DFT results

AlSrHO2 (P4/mmm, #123) was studied in r²SCAN, where its total magnetic moment per formula unit equals 0.00 μB.
Nb2S (P4/nmm, #129) was studied in r²SCAN, where its total magnetic moment per formula unit equals 0.00 μB.